Simulation summary

r2SCAN+rVV10 run on C₁₁H₁₈O₃S₂ (C2, #5) finished: first-neighbor distance r(C–H) = 1.09 Å, first-neighbor distance r(C–O) = 1.21 Å, first-neighbor distance r(C–C) = 1.52 Å, first-neighbor distance r(C–S) = 1.81 Å